{"compound": "rubidium cerium samarium sulfide (Rb3CeSm3S8)", "space_group": "R-3m, no. 166", "method": "r2SCAN+rVV10", "remark": "4f levels left out", "formation energy relative to the convex hull [meV per atom]": 27, "density ρ [g/cc]": 4.08}
{"compound": "potassium neodymium telluride (KNdTe2)", "space_group": "R-3m, no. 166", "method": "r2SCAN+rVV10", "n(K 3p) per atom summed over filled states": 6.0, "centre of gravity of the occupied K 3p states with respect to the top of the valence band [eV]": -13.62, "n(Nd 5d) per atom summed over filled states": 1.9, "n(Te 5s) per atom summed over filled states": 1.7, "centre of gravity of the occupied Te 5s states with respect to the top of the valence band [eV]": -9.96, "n(Te 5p) per atom summed over filled states": 4.8}
{"compound": "rubidium telluride (RbTe)", "space_group": "P-62m, no. 189", "system": "Bi_Te (site 2 of 2), 1 in 18", "method": "DFT-r2SCAN", "net spin magnetic moment per cell [μB]": 1, "maximum atom-resolved spin moment [μB]": 0.398}
{"compound": "W-Ni-Ru compound WNiRu", "space_group": "P2_1/m, no. 11", "method": "DFT-r2SCAN", "cell volume per atom [Å^3/atom]": 13.3}
{"compound": "barium gallium antimonide (Ba5Ga5Sb)", "space_group": "P-6m2, no. 187", "method": "DFT-r2SCAN", "free-carrier plasma energy without interband screening [eV]": 1.42, "minimum unscreened plasma energy over polarizations [eV]": 1.23, "lowest plasmon energy ħω_pl [eV]": 10.15, "opaque-surface solar absorptance α_sol [%]": 49, "visible transmittance T_vis at a film thickness of 10 nm [%]": 28, "spectral extent of optical hyperbolicity [eV]": 0.00}
{"compound": "Li2Mg2PdCuSn2", "space_group": "P-4m2, no. 115", "method": "DFT-r2SCAN", "abs. cross section per particle volume (small sphere in water, 400–700 nm) [μm²/μm³]": 6.3, "abs. cross section per particle volume (small sphere in water, 700–1350 nm) [μm²/μm³]": 12}
{"compound": "yttrium cobalt silicide (YCoSi2)", "space_group": "P6_3/mmc, no. 194", "system": "(11-24) surface, no spin", "method": "DFT-r2SCAN", "surface energy [J/m²]": 1.79}
{"compound": "ThCr2Si2-type BaRu2As2", "space_group": "I4/mmm, no. 139", "system": "V_Ba^0, Ba-rich", "method": "DFT-r2SCAN", "E_f (unrelaxed) [eV]": 3.44, "net moment change [μB]": 0.0}
{"compound": "Mo2TcSi", "space_group": "P42/mmc", "system": "spin-orbit: if heavy", "method": "anisotropic Eliashberg theory in r2SCAN", "superconducting transition temperature from anisotropic Eliashberg theory in r2SCAN, including any correction for spin-orbit coupling [K]": 3.8}
{"compound": "RbMgPuTe3", "space_group": "P21/m", "method": "r2SCAN+rVV10", "absolute value of eQV_zz/h at the magnesium nucleus [MHz]": 3.06, "frequency of the uppermost Mg NQR line [MHz]": 0.827}
{"compound": "Sc-Mg-Zn compound Sc5Mg4Zn", "space_group": "P4/mmm, no. 123", "method": "DFT-r2SCAN", "electric field gradient Vzz at Zn [×10²¹ V/m²]": -0.78, "(Vxx − Vyy)/Vzz at the Zn site": 0.00, "absolute value of eQV_zz/h at the zinc nucleus [MHz]": 2.30, "frequency of the uppermost Zn NQR line [MHz]": 0.689}
{"compound": "sodium terbium sulfide (NaTbS2)", "space_group": "R-3m, no. 166", "system": "at 300 K", "method": "DFT-r2SCAN", "upper cut-off frequency enclosing 50% of the integrated spectral thermal conductivity κ(ω) for 100 nm grains [cm^-1]": 78, "upper cut-off frequency enclosing 90% of the integrated spectral thermal conductivity κ(ω) for 100 nm grains [cm^-1]": 153}
{"compound": "Ba-Sr-Bi compound BaSrBi6", "space_group": "Fm-3m, no. 225", "method": "r2SCAN+rVV10", "formation enthalpy [eV per atom]": -0.53}
{"compound": "Be2CdZnTe2Se2", "space_group": "Pmm2", "method": "DFT-PBEsol", "remark": "doubtful", "low-frequency dielectric constant": 10.4}
{"compound": "rubidium iron chromium fluoride (Rb2FeCrF6)", "space_group": "I4/mmm, no. 139", "method": "r2SCAN+U", "mh (∥ ab) [m₀]": 23, "c-axis hole effective mass [m₀]": 2.1}
{"compound": "MnSb4SeS6", "space_group": "C2/m", "method": "r2SCAN+rVV10", "n(Mn 3d) per atom summed over filled states": 5.3, "centre of gravity of the occupied Mn 3d states with respect to the top of the valence band [eV]": -3.12, "n(Sb 5s) per atom summed over filled states": 1.9, "centre of gravity of the occupied Sb 5s states with respect to the top of the valence band [eV]": -8.58, "n(Sb 5p) per atom summed over filled states": 2.3, "n(Se 4p) per atom summed over filled states": 4.6}
{"compound": "magnesium molybdenum oxide (MgMoO4)", "space_group": "P-1, no. 2", "method": "DFT-r2SCAN", "density ρ [g/cc]": 4.68, "energy above the convex hull of competing phases [meV per atom]": 6, "E_coh per atom [eV per atom]": 5.60}
{"compound": "MoOBr2", "space_group": "C2/c, no. 15", "method": "r2SCAN+U+rVV10", "shear modulus μ [GPa]": 29, "Young's modulus [GPa]": 73}
{"compound": "Ti2Al0.75Ga0.25C", "space_group": "P6_3/mmc, no. 194", "system": "random-alloy phase", "method": "DFT-r2SCAN", "mixing enthalpy ΔH_mix [meV per atom]": 2.3, "interaction parameter of mixing Ω_mix [eV per shared site]": 0.049, "density ρ [g/cc]": 4.38, "excess volume relative to Vegard's law [%]": 0.0}
{"compound": "Fe4Ru8GaSi3", "space_group": "R-3m", "method": "DFT-r2SCAN", "minimum Fe–Ru interatomic distance [Å]": 2.49, "minimum Ru–Si interatomic distance [Å]": 2.50, "minimum Ru–Ga interatomic distance [Å]": 2.57}
{"compound": "lithium plutonium chloride (Li3PuCl8)", "space_group": "R-3m, no. 166", "method": "r2SCAN+rVV10", "mh (∥ ab) [m₀]": 13, "c-axis hole effective mass [m₀]": 3.8}
{"compound": "Gd-Pt-Sn compound GdPtSn", "space_group": "Pnma, no. 62", "method": "DFT-r2SCAN", "Gd 5d partial density of states at the Fermi level per eV per Gd atom": 0.54, "Gd 4f partial density of states at the Fermi level per eV per Gd atom": 0.041, "Pt 5d partial density of states at the Fermi level per eV per Pt atom": 0.20, "Sn 5s partial density of states at the Fermi level per eV per Sn atom": 0.032, "Sn 5p partial density of states at the Fermi level per eV per Sn atom": 0.37}
{"compound": "Ti-Fe-Al compound Ti2Fe3Al", "space_group": "Cmcm, no. 63", "system": "double counting: fixed, bands: pbesol, kelvin: 600", "method": "PBEsol+DMFT at 600 K with a fixed double counting, paramagnetic", "energy gap from paramagnetic DMFT [eV]": 0.0, "correlation-induced mass enhancement calculated with DMFT": 2.30, "Sommerfeld constant per formula unit calculated within DMFT [mJ/(mol K²)]": 68.3, "DMFT long-time local moment along one axis in the paramagnetic state, maximum over sites [μB]": 0.91, "largest instantaneous local magnetic moment along one axis from DMFT [μB]": 1.98}
{"compound": "Hf4AsGaN2", "space_group": "P-6m2, no. 187", "method": "DFT-r2SCAN", "density ρ [g/cc]": 11.99, "mean NN distance [Å]": 2.393, "a-axis lattice constant [Å]": 3.310, "c [Å]": 12.94, "mean distance d_avg of the 12 nearest atoms from the As site [Å]": 2.992}
{"compound": "Nb-Pt-In compound NbPtIn", "space_group": "F-43m, no. 216", "method": "DFT-r2SCAN", "directionally averaged hole effective mass (harmonic mean) [m₀]": 0.216}
{"compound": "spinel Dy2CdS4", "system": "at 600 K", "method": "r2SCAN+rVV10", "phonon thermal conductivity (κph) [W/(m K)]": 2.6, "isotope-pure lattice thermal conductivity (LTC) [W/(m K)]": 2.6, "lattice thermal conductivity at a grain size of 100 nm [W/(m K)]": 1.5, "lattice contribution to the thermal diffusivity [mm²/s]": 1.6, "volumetric heat capacity at constant volume [MJ/(m³ K)]": 1.62, "heat-capacity-weighted anharmonic linewidth (% of frequency)": 3.9}
{"compound": "Cs2Al2O(PO4)2", "space_group": "P-1", "method": "DFT-r2SCAN", "max. phonon frequency [cm^-1]": 1238, "highest longitudinal-optic mode frequency at the Brillouin zone centre [cm^-1]": 1236, "average phonon frequency [cm^-1]": 462, "Debye temperature from the mean lattice vibrational frequency [K]": 886, "largest phonon band gap [cm^-1]": 252, "ZPVE [meV per atom]": 85.9}
{"compound": "film of Sc4C3(110) on GaAs(110)", "method": "r2SCAN+rVV10", "work of separation [J/m²]": 2.04, "minimum interfacial distance [Å]": 1.92, "interface dipole potential [eV]": -1.76}
{"compound": "scandium oxide (ScO)", "space_group": "R-3m, no. 166", "system": "(11-20) surface, 13.1 Å film", "method": "r2SCAN+D3(BJ)", "surface energy [J/m²]": 1.43}
{"compound": "silver cadmium vanadium telluride (Ag2CdVTe4)", "space_group": "I-42m, no. 121", "system": "-0.5% uniaxial strain along [001]", "method": "N12", "magnetic moment per atom [μB per atom]": 0.12}
{"compound": "BiMnO(PO4)", "space_group": "P2_1/c, no. 14", "method": "r2SCAN+U and HSE06", "ion-clamped dielectric constant": 3.56, "ionic contribution to the dielectric constant": 10.6, "refractive index": 1.89, "birefringence": 0.066, "normal-incidence reflectivity from ε∞": 0.094, "clamped-ion polarisability [Å³ per formula unit]": 11.8}
{"compound": "crystalline W3Hf on amorphous ZrO2 with 7 O/nm² between them", "method": "r2SCAN with HSE06 band edges", "remark": "a learned potential made the glass; doubtful", "Schottky barrier to the valence band [eV]": 3.854}